SrLaTiMoO6 (space group Pc)
functional: r2SCAN+U
shear modulus: 83 GPa
Young modulus: 215 GPa

Ti<sub>2</sub>N<sub>2</sub>S (space group No. 164)
functional: r²SCAN
K<sub>0</sub>: 181 GPa